Simulation summary

crystal  symmetry  functional  ε_2^inter(3 eV)  ε_2^inter(5 eV)
Sc3PdAuIn3  P-6, hexagonal  r²SCAN  13  8.5